PET-OMAD-S (machine-learned potential) run on Sr2CaS3 in P-3m1 finished: S(298.15 K) = 195.18 J/(mol K)
r2SCAN meta-GGA run on V₅ScGe₅ in C2/m finished: distance to the convex hull = 16 meV per atom, atomisation energy per atom = 4.73 eV per atom, density of states at the Fermi level = 0.54 per eV per atom, γ_bare = 14.0 mJ/(mol K²), calculated density = 6.73 g cm⁻³
r2SCAN meta-GGA run on Ni₇CoSi₈ in P1̄ finished: constant-volume heat capacity (Cv, 50 K) = 38 J/(mol K), constant-volume heat capacity (Cv, 100 K) = 150 J/(mol K), constant-volume heat capacity (Cv, 200 K) = 293 J/(mol K), constant-volume heat capacity (Cv, 298 K) = 344 J/(mol K), constant-volume heat capacity (Cv, 600 K) = 384 J/(mol K), constant-volume heat capacity (Cv, 1000 K) = 394 J/(mol K)
DFT (PBEsol) run on MgCaS₂ in R3̄m finished: S(298.15 K) = 106.60 J/(mol K)